- monoclinic YKI4 in C2/m: r2SCAN+rVV10 electron band mass 0.83 m_e
- tetragonal Al3Ni4Mg in P4/mmm: DFT (r2SCAN) incompressibility 143 GPa
- monoclinic GeSiS3 in P2_1/c, holes: HSE06+SOC 900 K Seebeck coefficient when doped to 1e+18 carriers per cubic centimeter 749 μV K⁻¹, 900 K Seebeck coefficient when doped to 1e+19 carriers per cubic centimeter 550 μV K⁻¹, 900 K Seebeck coefficient when doped to 1e+20 carriers per cubic centimeter 352 μV K⁻¹, 900 K Seebeck coefficient when doped to 1e+21 carriers per cubic centimeter 151 μV K⁻¹
- BaLaO2 in P63/mmc: DFT (r2SCAN) magnetization M 0.00 μ_B/atom
- La2Ni9In in Cmmm: DFT (r2SCAN) d ln μ/d ln V of the magnetic moment μ 2.69, modulus of hydrostatic compression 135 GPa
- ScZr6N8 in Fm-3m: DFT (r2SCAN) orbital-resolved DOS at EF for Sc 3d (eV⁻¹ per Sc atom) 0.042, orbital-resolved DOS at EF for Zr 4d (eV⁻¹ per Zr atom) 0.28, orbital-resolved DOS at EF for N 2p (eV⁻¹ per N atom) 0.071
- Sr2CaMg3Sn4 in P-4m2: DFT (r2SCAN) average QTAIM atomic volume of Sr 23.2 Å^3, average QTAIM atomic volume of Ca 15.4 Å^3, average QTAIM atomic volume of Mg 9.0 Å^3, average QTAIM atomic volume of Sn 51.9 Å^3
- C12H16Cl2O3S in P-1: r2SCAN+rVV10 calculated band gap 4.25 eV
- orthorhombic Sr2BaNa3As2P in Amm2: r2SCAN+rVV10 m*_DOS (electrons) 0.63 m_e, effective density of states for electrons at T = 300 K 1.3e+19 cm^-3, energy of the next conduction band above the lowest one 0.03 eV, hole effective mass mp* 0.43 m_e, m*_DOS,h 0.67 m_e, valence band effective density of states Nv at 300 K 1.4e+19 cm^-3
- rhombohedral AcSI in R-3m, at 600 K: r2SCAN+rVV10 median phonon mean free path for heat conduction 15 nm, median group velocity vg of the heat carriers 1.4 km/s, median phonon scattering time for heat-carrying modes 9.9 ps
- Ba2AuAs in Fm-3m: HSE06+SOC 600 K intrinsic carrier concentration 2.2e+16 cm^-3, 900 K intrinsic carrier concentration 7e+17 cm^-3
- tetragonal YBaSe2F in P4/mmm, n-type carriers: r2SCAN+SOC largest ratio of power factor to scattering time at 300 K 3.6 ×10¹⁰ W/(m K² s), largest ratio of power factor to scattering time at 600 K 12 ×10¹⁰ W/(m K² s), largest ratio of power factor to scattering time at 900 K 25 ×10¹⁰ W/(m K² s)
- LaPt2(111) (Fd-3m)/As2SO6(001) (P2_12_12): r2SCAN+rVV10 closest atomic contact across the interface 2.24 Å
- AgSeCl5 in C2/c: r2SCAN+rVV10 electron band mass 3.90 m_e
- trigonal AlSiSe3 in P-31m, (0001) face, outermost layer 3 Se, subsurface Si, from the bulk band edges: hybrid DFT (HSE06) CBM depth below vacuum 3.79 eV
- triclinic scandium thiophosphate in P-1: r2SCAN+rVV10 per-atom electron population of the occupied Sc(3d) states 1.6, per-atom electron population of the occupied P(3p) states 2.8, per-atom electron population of the occupied S(3p) states 4.6, occupied S 3p band centre relative to the VBM -2.39 eV
- CoPtPd2Si4 in Pm: DFT (r2SCAN) average nearest-neighbor distance at the 10-coordinate Pd site 2.647 Å
- trigonal ZrHf2Se2Te4 in P3m1, +0.8% uniaxial strain along [11-20]: r2SCAN+D3(BJ) (remark: without LO-TO splitting) highest-frequency Γ mode without LO–TO splitting 238 cm⁻¹
- CaVNiP2 in I-4m2: DFT (r2SCAN) ρλ along the worst axis 33.8 ×10⁻¹⁶ Ω m², current spin polarization 86 %
- ZrAl3-type Pd3In in I4/mmm: DFT (r2SCAN) (remark: without LO-TO splitting) highest-frequency Γ mode without LO–TO splitting 200 cm⁻¹
- monoclinic BiSrSe3 in C2/m: r2SCAN+SOC valence-band spin-splitting energy 0.00 meV, valence-band spin-splitting coefficient α 0.00 eV Å, magnitude of the conduction-band spin splitting 0.00 meV, spin-splitting parameter α of the conduction band 0.00 eV Å
- orthorhombic Re2TbSiC in Cmcm: DFT (r2SCAN) reflectance at 450 nm 43 %, reflectance at 550 nm 55 %, reflectance at 633 nm 56 %, reflectance at 650 nm 56 %
- RhCu2Al in P4mm: PET-OMat-S (machine-learned potential) volume 12.9 Å^3/atom
- Y3Ir3Al in Cmcm: DFT (r2SCAN) magnetization M 0.00 μ_B/atom